First-principles data

| Formula | Symmetry | Theory | Remark | Result |
|---|---|---|---|---|
| ZnAl2SiN4 | Pc | a search for surface states (r²SCAN) | - | calculated combined extension of occupied and unoccupied surface states into the gap 1.35 eV; calculated in-gap extent of occupied surface states above the bulk VBM 0.50 eV; calculated in-gap extent of unoccupied surface states below the bulk CBM 0.84 eV |
| AgCuSnTe₄Zn | No. 82 | a search for surface states (r²SCAN+rVV10) | may differ on a face or cut of like energy; a narrow gap among heavy atoms, without spin-orbit coupling | calculated combined extension of occupied and unoccupied surface states into the gap 0.14 eV |